First-principles data

Y8CP3Se3 (R-3m, rhombohedral) | OFR2 | D(E) averaged from about 0.4 eV below to about 0.4 eV above E_F: 0.482 states/eV per atom